According to r2SCAN with spin–orbit coupling, the strontium platinum titanium oxide Sr$_{2}$PtTiO$_{6}$ in I4/m, no. 87 (remark: The undoped crystal's own electrons and holes change the coefficient by 10 μV/K or more up to 10¹⁸ per cm³ at 900 K, and the second set's often at heavier doping and lower temperature too. Those values hang on the gap, and on giving electrons and holes the same relaxation time. r2SCAN usually makes a gap too narrow. HSE06 gives these bands a gap of 2.48 eV) has a 600 K conductivity-to-relaxation-time ratio (undoped) of 0.00011 ×10¹⁸ per Ω m s and a 900 K conductivity-to-relaxation-time ratio (undoped) of 0.012 ×10¹⁸ per Ω m s.

At the HSE06 with spin–orbit coupling level, the rubidium telluride Rb$_{2}$Te$_{5}$ in C2/m, no. 12 shows an undoped electrical conductivity over relaxation time along the best-conducting direction at 600 K of 0.011 ×10¹⁸ per Ω m s, an undoped electrical conductivity over relaxation time along the best-conducting direction at 900 K of 0.27 ×10¹⁸ per Ω m s, an undoped σ/τ along the second-best conducting axis at 600 K of 0.0038 ×10¹⁸ per Ω m s, an undoped σ/τ along the second-best conducting axis at 900 K of 0.071 ×10¹⁸ per Ω m s, an undoped electrical conductivity normalised by relaxation time τ (third principal axis, 600 K) of 0.0016 ×10¹⁸ per Ω m s and an undoped electrical conductivity normalised by relaxation time τ (third principal axis, 900 K) of 0.034 ×10¹⁸ per Ω m s.

At the HSE06 with spin–orbit coupling level, laitakarite (Bi$_{4}$Se$_{3}$) shows a 300 K conductivity-to-relaxation-time ratio (undoped) of 34 ×10¹⁸ per Ω m s, a 600 K conductivity-to-relaxation-time ratio (undoped) of 34 ×10¹⁸ per Ω m s and a 900 K conductivity-to-relaxation-time ratio (undoped) of 36 ×10¹⁸ per Ω m s.

At the r2SCAN with spin–orbit coupling level, NaCl-type LaP (remark: The undoped crystal's own electrons and holes change the coefficient by 10 μV/K or more up to 10¹⁹ per cm³ at 300 K, up to 10²⁰ at 600 K and up to 10²⁰ at 900 K, and the second set's often at heavier doping and lower temperature too. Those values, of which some even have their sign reversed, hang on the gap, and on giving electrons and holes the same relaxation time. r2SCAN usually makes a gap too narrow. HSE06 gives these bands a gap of 0.07 eV) shows a 300 K conductivity-to-relaxation-time ratio (undoped) of 0.97 ×10¹⁸ per Ω m s, a 600 K conductivity-to-relaxation-time ratio (undoped) of 4.3 ×10¹⁸ per Ω m s and a 900 K conductivity-to-relaxation-time ratio (undoped) of 9.7 ×10¹⁸ per Ω m s.

At the HSE06 with spin–orbit coupling level, BaSr$_{3}$Sb$_{2}$O in I4mm, no. 107 shows an undoped electrical conductivity over relaxation time along the a axis at 600 K of 9.1e-05 ×10¹⁸ per Ω m s, an undoped electrical conductivity over relaxation time along the a axis at 900 K of 0.0061 ×10¹⁸ per Ω m s, a conductivity-to-relaxation-time ratio (undoped, c direction, 600 K) of 1.1e-05 ×10¹⁸ per Ω m s and a conductivity-to-relaxation-time ratio (undoped, c direction, 900 K) of 0.00076 ×10¹⁸ per Ω m s.

According to HSE06 with spin–orbit coupling, the barium phosphide BaP$_{2}$ in P2$_{1}$/c, no. 14 has an undoped electrical conductivity over relaxation time along the best-conducting direction at 600 K of 0.00016 ×10¹⁸ per Ω m s, an undoped electrical conductivity over relaxation time along the best-conducting direction at 900 K of 0.011 ×10¹⁸ per Ω m s, an undoped σ/τ along the second-best conducting axis at 600 K of 9.4e-05 ×10¹⁸ per Ω m s, an undoped σ/τ along the second-best conducting axis at 900 K of 0.0069 ×10¹⁸ per Ω m s, an undoped electrical conductivity normalised by relaxation time τ (third principal axis, 600 K) of 7e-05 ×10¹⁸ per Ω m s and an undoped electrical conductivity normalised by relaxation time τ (third principal axis, 900 K) of 0.0051 ×10¹⁸ per Ω m s.

At the r2SCAN with spin–orbit coupling level, Sb$_{4}$Te$_{3}$Se$_{3}$ in Cm, no. 8 (remark: The undoped crystal's own electrons and holes change the coefficient by 10 μV/K or more up to 10¹⁸ per cm³ at 300 K, up to 10¹⁹ at 600 K and up to 10²⁰ at 900 K, and the second set's often at heavier doping and lower temperature too. Those values hang on the gap, and on giving electrons and holes the same relaxation time. r2SCAN usually makes a gap too narrow. HSE06 gives these bands a gap of 0.06 eV) shows an undoped electrical conductivity over relaxation time along the best-conducting direction at 300 K of 0.38 ×10¹⁸ per Ω m s, an undoped electrical conductivity over relaxation time along the best-conducting direction at 600 K of 1.3 ×10¹⁸ per Ω m s, an undoped electrical conductivity over relaxation time along the best-conducting direction at 900 K of 3.4 ×10¹⁸ per Ω m s, an undoped σ/τ along the second-best conducting axis at 300 K of 0.34 ×10¹⁸ per Ω m s, an undoped σ/τ along the second-best conducting axis at 600 K of 1.2 ×10¹⁸ per Ω m s and an undoped σ/τ along the second-best conducting axis at 900 K of 3.2 ×10¹⁸ per Ω m s.

At the r2SCAN with spin–orbit coupling level, YNbPt2Sn2 in Pmn21 (remark: The undoped crystal's own electrons and holes change the coefficient by 10 μV/K or more up to 10¹⁸ per cm³ at 600 K and up to 10¹⁹ at 900 K, and the second set's often at heavier doping and lower temperature too. Those values, of which some even have their sign reversed, hang on the gap, and on giving electrons and holes the same relaxation time. HSE06 gives these bands a gap of 0.93 eV) shows an undoped electrical conductivity over relaxation time along the a axis at 300 K of 1.8e-05 ×10¹⁸ per Ω m s, an undoped electrical conductivity over relaxation time along the a axis at 600 K of 0.023 ×10¹⁸ per Ω m s, an undoped electrical conductivity over relaxation time along the a axis at 900 K of 0.30 ×10¹⁸ per Ω m s, a b-axis electrical conductivity per relaxation time σ/τ of the undoped material at 300 K of 2.9e-06 ×10¹⁸ per Ω m s, a b-axis electrical conductivity per relaxation time σ/τ of the undoped material at 600 K of 0.0030 ×10¹⁸ per Ω m s and a b-axis electrical conductivity per relaxation time σ/τ of the undoped material at 900 K of 0.037 ×10¹⁸ per Ω m s.

According to r2SCAN with spin–orbit coupling, InF2 in C2/c has an undoped electrical conductivity over relaxation time along the best-conducting direction at 900 K of 0.0017 ×10¹⁸ per Ω m s, an undoped σ/τ along the second-best conducting axis at 900 K of 0.0012 ×10¹⁸ per Ω m s and an undoped electrical conductivity normalised by relaxation time τ (third principal axis, 900 K) of 0.0012 ×10¹⁸ per Ω m s.

According to HSE06 with spin–orbit coupling, Ba2TeSe2 in I4/mmm has an undoped electrical conductivity over relaxation time along the a axis at 900 K of 7.3e-05 ×10¹⁸ per Ω m s and a conductivity-to-relaxation-time ratio (undoped, c direction, 900 K) of 0.00013 ×10¹⁸ per Ω m s.

At the r2SCAN with spin–orbit coupling level, the indium aluminum antimonide InAlSb$_{2}$ in P$\bar{4}$m2, no. 115 (remark: The undoped crystal's own electrons and holes change the coefficient by 10 μV/K or more up to 10¹⁸ per cm³ at 900 K, and the second set's often at heavier doping and lower temperature too. Those values hang on the gap, and on giving electrons and holes the same relaxation time. r2SCAN usually makes a gap too narrow. HSE06 gives these bands a gap of 1.02 eV) shows a 600 K conductivity-to-relaxation-time ratio (undoped) of 0.0014 ×10¹⁸ per Ω m s and a 900 K conductivity-to-relaxation-time ratio (undoped) of 0.041 ×10¹⁸ per Ω m s.

At the r2SCAN with spin–orbit coupling level, PaOBr$_{3}$ in C2/m, no. 12 shows a 900 K conductivity-to-relaxation-time ratio (undoped) of 0.00012 ×10¹⁸ per Ω m s.

At the HSE06 with spin–orbit coupling level, the mercury zinc selenide HgZn$_{3}$Se$_{4}$ in Pmn2$_{1}$, no. 31 shows an undoped electrical conductivity over relaxation time along the a axis at 900 K of 0.00020 ×10¹⁸ per Ω m s, a b-axis electrical conductivity per relaxation time σ/τ of the undoped material at 900 K of 0.00019 ×10¹⁸ per Ω m s and a conductivity-to-relaxation-time ratio (undoped, c direction, 900 K) of 0.00022 ×10¹⁸ per Ω m s.

At the r2SCAN with spin–orbit coupling level, SrNb2O4 in Pbcm shows an undoped electrical conductivity over relaxation time along the a axis at 900 K of 0.0023 ×10¹⁸ per Ω m s, a b-axis electrical conductivity per relaxation time σ/τ of the undoped material at 900 K of 0.0022 ×10¹⁸ per Ω m s and a conductivity-to-relaxation-time ratio (undoped, c direction, 900 K) of 0.0023 ×10¹⁸ per Ω m s.

According to r2SCAN with spin–orbit coupling, MgScRhO4 in Imma has an undoped electrical conductivity over relaxation time along the a axis at 900 K of 0.0012 ×10¹⁸ per Ω m s, a b-axis electrical conductivity per relaxation time σ/τ of the undoped material at 900 K of 0.0015 ×10¹⁸ per Ω m s and a conductivity-to-relaxation-time ratio (undoped, c direction, 900 K) of 0.0014 ×10¹⁸ per Ω m s.

According to r2SCAN with spin–orbit coupling, BiSbTe$_{3}$ in P2$_{1}$/m, no. 11 (remark: The undoped crystal's own electrons and holes change the coefficient by 10 μV/K or more up to 10¹⁸ per cm³ at 300 K, up to 10²⁰ at 600 K and up to 10²⁰ at 900 K, and the second set's often at heavier doping and lower temperature too. Those values, of which some even have their sign reversed, hang on the gap, and on giving electrons and holes the same relaxation time. r2SCAN usually makes a gap too narrow. HSE06 gives these bands a gap of 0.33 eV) has an undoped electrical conductivity over relaxation time along the best-conducting direction at 300 K of 0.058 ×10¹⁸ per Ω m s, an undoped electrical conductivity over relaxation time along the best-conducting direction at 600 K of 1.6 ×10¹⁸ per Ω m s, an undoped electrical conductivity over relaxation time along the best-conducting direction at 900 K of 5.3 ×10¹⁸ per Ω m s, an undoped σ/τ along the second-best conducting axis at 300 K of 0.053 ×10¹⁸ per Ω m s, an undoped σ/τ along the second-best conducting axis at 600 K of 1.2 ×10¹⁸ per Ω m s and an undoped σ/τ along the second-best conducting axis at 900 K of 3.9 ×10¹⁸ per Ω m s.